DFT results

[DFT-r2SCAN] Rb2Cm3O6 (C2/m, no. 12): energy above hull (E_hull) = 42 meV per atom, E_coh per atom = 5.49 eV atom⁻¹, total DOS at the Fermi energy = 0.69 per eV per atom, unenhanced Sommerfeld coefficient γ = 1.97 ×10⁻⁴ k_B/K per atom, theoretical density = 7.69 g/cm³, net magnetic moment = 20 μB per formula unit
[DFT-r2SCAN] ZnYGe2 (I4/mmm, no. 139): energy above hull (E_hull) = 74 meV per atom, E_coh per atom = 3.85 eV atom⁻¹, total DOS at the Fermi energy = 0.29 per eV per atom, unenhanced Sommerfeld coefficient γ = 2.76 mJ/(mol K²), theoretical density = 6.39 g/cm³
[DFT-r2SCAN] Gd5Lu3O12 (I212121): heat capacity Cv at 50 K = 78 J/(mol K), heat capacity Cv at 100 K = 188 J/(mol K), heat capacity Cv at 200 K = 340 J/(mol K), heat capacity Cv at 298 K = 412 J/(mol K), heat capacity Cv at 600 K = 474 J/(mol K), heat capacity Cv at 1000 K = 490 J/(mol K)
[PBEsol+DMFT] AlCu4Co2 (C2/m, no. 12): linear specific heat coefficient γ = 18.312 mJ/(mol K²)
[PBEsol+DMFT] InNiRuSc (F-43m, no. 216): linear specific heat coefficient γ = 3.972 mJ/(mol K²)
[PBEsol+DMFT] Nb3Ru (Pm-3n): linear specific heat coefficient γ = 8.504 mJ/(mol K²)
[DFT-r2SCAN] Sn2Cu2Mg2Sr (R-3m, no. 166): energy above hull (E_hull) = 42 meV per atom, E_coh per atom = 3.12 eV atom⁻¹, total DOS at the Fermi energy = 0.23 per eV per atom, unenhanced Sommerfeld coefficient γ = 3.78 mJ/(mol K²), theoretical density = 5.29 g/cm³, heat of formation with spin-orbit effects included = -0.336 eV atom⁻¹
[DFT-r2SCAN] Co5V3 (Cmmm, no. 65): energy above hull (E_hull) = 70 meV per atom, E_coh per atom = 4.75 eV atom⁻¹, total DOS at the Fermi energy = 0.67 per eV per atom, unenhanced Sommerfeld coefficient γ = 12.64 mJ/(mol K²), theoretical density = 8.10 g/cm³
[PBEsol+DMFT] VSi2C3 (Cmc2_1, no. 36), ordering with Cmc21 symmetry, 44% of pairs unlike: linear specific heat coefficient γ = 12.642 mJ/(mol K²)
[DFT-r2SCAN] Ga2MgCa8 (Immm, no. 71): energy above hull (E_hull) = 86 meV per atom, E_coh per atom = 2.35 eV atom⁻¹, total DOS at the Fermi energy = 0.49 per eV per atom, unenhanced Sommerfeld coefficient γ = 12.6 mJ/(mol K²), theoretical density = 2.26 g/cm³
[DFT-r2SCAN] Pt5Pd2Ti (Pbam, no. 55): energy above hull (E_hull) = 33 meV per atom, E_coh per atom = 5.64 eV atom⁻¹, total DOS at the Fermi energy = 0.82 per eV per atom, unenhanced Sommerfeld coefficient γ = 15.44 mJ/(mol K²), theoretical density = 17 g/cm³, heat of formation with spin-orbit effects included = -0.461 eV atom⁻¹
[DFT-r2SCAN] GaIrCoTi (F-43m, no. 216): energy above hull (E_hull) = 0.0 meV per atom, E_coh per atom = 5.57 eV atom⁻¹, total DOS at the Fermi energy = 0.30 per eV per atom, unenhanced Sommerfeld coefficient γ = 2.88 mJ/(mol K²), theoretical density = 11.33 g/cm³, heat of formation with spin-orbit effects included = -0.717 eV atom⁻¹
[PBEsol+DMFT] W5Co (Cmmm): linear specific heat coefficient γ = 41.046 mJ/(mol K²)
[PBEsol+DMFT] Sc2ZrCo3 (P4/mmm): linear specific heat coefficient γ = 22.320 mJ/(mol K²)
[DFT-r2SCAN] Zn2MgCe (Fm-3m, no. 225): energy above hull (E_hull) = 0.0 meV per atom, E_coh per atom = 2.46 eV atom⁻¹, total DOS at the Fermi energy = 0.70 per eV per atom, unenhanced Sommerfeld coefficient γ = 6.64 mJ/(mol K²), theoretical density = 5.81 g/cm³ [lab value: Sommerfeld coefficient = 18 mJ/(mol K²) (polycrystal, antiferromagnetic Kondo-lattice compound, fit includes magnon T^3 term, specific heat)]
[DFT-r2SCAN] Zn6Ga5 (C2/m): energy above hull (E_hull) = 101 meV per atom, E_coh per atom = 1.99 eV atom⁻¹, total DOS at the Fermi energy = 0.28 per eV per atom, unenhanced Sommerfeld coefficient γ = 7.4 mJ/(mol K²), theoretical density = 6.75 g/cm³